DFT results

Formula, Space group, Case, Theory, Result
Sc4CoIn, Immm, -, r2SCAN meta-GGA, energy above the convex hull 18 meV per atom; cohesive energy per atom 4.21 eV per atom; N(EF) 0.36 per eV per atom; band value of the electronic specific heat coefficient 5.10 mJ/(mol K²); calculated density 4.60 g/cc
In2 La3, P4/mbm, -, r2SCAN meta-GGA, energy above the convex hull 45 meV per atom; cohesive energy per atom 3.84 eV per atom; N(EF) 1.03 per eV per atom; band value of the electronic specific heat coefficient 12.10 mJ/(mol K²); calculated density 6.26 g/cc
BiScO₃ (bismuth scandate), R3c, -, PET-OMAD-S (machine-learned potential), average linear CTE at 300 K 3.965 ×10⁻⁶ K⁻¹; Grüneisen γ(300 K) 0.460; isobaric heat capacity Cp at T = 300 K 103.90 J/(mol K); entropy at 298.15 K 120.05 J/(mol K)
B3 Hf1 V1, Cmcm, -, r2SCAN meta-GGA, energy above the convex hull 88 meV per atom; cohesive energy per atom 6.84 eV per atom; N(EF) 0.19 per eV per atom; band value of the electronic specific heat coefficient 2.25 mJ/(mol K²); calculated density 9.06 g/cc; E_form (SOC) -0.922 eV per atom
La2Ni4AgP3, P-4m2, -, r2SCAN meta-GGA, energy above the convex hull 127 meV per atom; cohesive energy per atom 4.79 eV per atom; N(EF) 0.49 per eV per atom; band value of the electronic specific heat coefficient 11.7 mJ/(mol K²); calculated density 7.39 g/cc
Au3 Hf2 Ir1, P4mm, -, r2SCAN meta-GGA, energy above the convex hull 12 meV per atom; cohesive energy per atom 5.70 eV per atom; N(EF) 0.43 per eV per atom; band value of the electronic specific heat coefficient 6.06 mJ/(mol K²); calculated density 17.65 g/cc; E_form (SOC) -0.702 eV per atom
Ca2MnAlSe5, Cmc21, -, r2SCAN meta-GGA, energy above the convex hull 70 meV per atom; cohesive energy per atom 4.09 eV per atom; N(EF) 0.19 per eV per atom; band value of the electronic specific heat coefficient 3.96 mJ/(mol K²); calculated density 4.30 g/cc
BaAg2S2, P-3m1, -, r2SCAN meta-GGA, entropy at 298.15 K 215.15 J/(mol K)
Co4 Ni1, Immm, -, PBEsol+DMFT, Sommerfeld coefficient γ 66.95 mJ/(mol K²)
Ba1 Pd2 S4, P2₁/m, -, r2SCAN meta-GGA, 50 K vibrational entropy 28.0 J/(mol K); 100 K vibrational entropy 77.0 J/(mol K); 200 K vibrational entropy 160.3 J/(mol K); 298 K vibrational entropy 219.8 J/(mol K); 600 K vibrational entropy 335.3 J/(mol K); 1000 K vibrational entropy 423.5 J/(mol K)
N4 Ta1 V2 Zr1, Pmm2, -, PBEsol+DMFT, Sommerfeld coefficient γ 14.040 mJ/(mol K²)
Ta5 Ti1(001) slab, P2₁/m, film thickness 16.0 Å, PBEsol+DMFT, Sommerfeld coefficient γ 24.060 mJ/(mol K²)